DFT results

SiCl2 (silicon dichloride) (Cmcm, No. 63)
functional: r²SCAN+rVV10
total spin moment: 0.00 μB/formula unit

lutetium manganese germanide LuMn2Ge2 (I4/mmm, No. 139)
functional: DFT-r2SCAN
total spin moment: 0.00 μB/formula unit

Cs-Rb-Ni-Au compound Cs2RbNi2Au5 (Amm2, No. 38)
functional: DFT-PBE
remark: another spin order may be lower
total spin moment: 0.53 μB/formula unit

AuSCl (P21/c)
functional: r²SCAN+D4
total spin moment: 0.00 μB/formula unit

Sr-Ca-Ga compound SrCa4Ga2 (P21/m, No. 11)
functional: DFT-r2SCAN
total spin moment: 0.1 μB/formula unit

Mn5Sn3 (P63/mcm)
functional: DFT-PBEsol
total spin moment: 15.04 μB/formula unit

lutetium aluminum carbide Lu6Al2C (P4/mmm, No. 123)
functional: r²SCAN+rVV10
total spin moment: 0.00 μB/formula unit

Co2GeSi (P21)
functional: DFT-r2SCAN
total spin moment: 0.00 μB/formula unit

SnNbS2 (P63/mmc)
functional: optB86b-vdW
total spin moment: 0.00 μB/formula unit

scandium bismuth selenide Sc4Bi3Se (P4/mmm, No. 123)
functional: r²SCAN+rVV10
total spin moment: 0.00 μB/formula unit

Mn35Sb2O40 (P-1, No. 2)
functional: r²SCAN+U
total spin moment: 15.00 μB/formula unit

protactinium plutonium zirconium nitride Pa2Pu3ZrN6 (C2/m, No. 12)
functional: DFT-r2SCAN
total spin moment: 15.69 μB/formula unit

cesium zinc gallium selenide CsZnGaSe3 (Amm2, No. 38)
functional: DFT-r2SCAN
total spin moment: 0.00 μB/formula unit

Zn2GaAsS2 (Imm2, No. 44)
functional: DFT-r2SCAN
total spin moment: 0.00 μB/formula unit

strontium zinc lead nitride Sr4ZnPbN2 (Cmmm, No. 65)
functional: r²SCAN+rVV10
total spin moment: 0.00 μB/formula unit

Pt5Ni7 (P2)
functional: EV93
total spin moment: 6.66 μB/formula unit

tin tungsten oxide Sn5W8O22 (P63/m, No. 176)
functional: DFT-HSE06
total spin moment: 0.00 μB/formula unit

manganese iron boride Mn2FeB2 (P4/mbm, No. 127)
functional: DFT-PBEsol
total spin moment: 4.43 μB/formula unit

chromium aluminum carbide CrAl15C12 (R3m, No. 160)
functional: DFT-PBEsol
remark: the magnetic order is undecided
total spin moment: 2.84 μB/formula unit

La2InO2 (I4/mmm)
functional: DFT-r2SCAN
total spin moment: 0.00 μB/formula unit

rock-salt uranium monoxide
functional: DFT-PBEsol
total spin moment: 1.8 μB/formula unit

Ti4GeC3 (R-3m, No. 166)
functional: DFT-r2SCAN
total spin moment: 0.00 μB/formula unit

FeSc2RuTe6 (P4/mmm)
functional: r²SCAN+rVV10
total spin moment: 0.38 μB/formula unit

Mg4MnTaN6 (Cm)
functional: DFT-r2SCAN
total spin moment: 2.00 μB/formula unit

calcium rhodium zinc oxide Ca2RhZnO6 (C2/m, No. 12)
functional: DFT-r2SCAN
remark: other calculations of this phase find no net moment
total spin moment: 3.00 μB/formula unit

Fe-Pd-Co compound FePdCo2 (P4/mmm, No. 123)
functional: DFT (LDA)
total spin moment: 6.24 μB/formula unit

barium phosphide Ba3P4 (Fdd2, No. 43)
functional: DFT-r2SCAN
total spin moment: 0.00 μB/formula unit

Li-Pd-Pt compound Li2Pd3Pt (C2/m, No. 12)
functional: DFT-r2SCAN
total spin moment: 0.00 μB/formula unit

potassium lead chromium chloride KPbCrCl6 (P312, No. 149)
functional: r²SCAN+U+rVV10
total spin moment: 0.00 μB/formula unit

Co-Al-Ag-Cu compound Co6AlAgCu6 (Pm, No. 6)
functional: DFT (LDA)
remark: another spin order may be lower
total spin moment: 9.11 μB/formula unit

barium silver telluride BaAg2Te2 (Pnma, No. 62)
functional: r²SCAN+rVV10
total spin moment: 0.00 μB/formula unit

(SeO2)(Cl2)2 (Fdd2, No. 43)
functional: r²SCAN+D4
total spin moment: 0.00 μB/formula unit